Formula; Symmetry; Theory; Result
TiNbN2; R-3m; r²SCAN; "unit cell volume (hexagonal axes) 121.2 Å³; number of formula units Z 3; volume per atom 10.10 Å³"
CuGaAl; P4/nmm; PET-OMat-S (machine-learned potential); unit cell volume (Z = 2) 97.24 Å³
InGa3P2As2; Pm; GFN1-xTB (tight binding); "unit cell volume 188.9 Å³; number of formula units Z 1"
MgPd3; Pmmn; r²SCAN; unit cell volume (Z = 2) 122.2 Å³
Ta2AuCu; Pmmm; MACE-MPA-0 (machine-learned potential); "unit cell volume (Z = 1) 65.01 Å³; volume per atom 16.25 Å³"
AgCuHgGeSe4; I-4; HISS; "unit cell volume 393.5 Å³; number of atoms in the cell 16"
SrRuNi; Imma; PBEsol; unit cell volume (12 atoms) 208.8 Å³
BaP; P-62m; PBEsol; "unit cell volume 384.7 Å³; number of formula units Z 6"
Mn2PdAu; I4/mmm; r²SCAN; unit cell volume (8 atoms) 124.8 Å³
rock-salt NbC; Fm-3m; PBE; "unit cell volume (Z = 4) 90.25 Å³; volume per atom 11.28 Å³"
CuHg2GaTeS3; P1; GAM; "unit cell volume 210.7 Å³; number of formula units Z 1"
HfW2O8; C2/m; HSE06; "unit cell volume 370.9 Å³; number of atoms in the cell 22"